C3A [I4/mmm] | diffusion Monte Carlo on cohesion (with LDA's fixed nodes, against r2SCAN) | correction by diffusion Monte Carlo to the cohesive energy: -0.11 eV per atom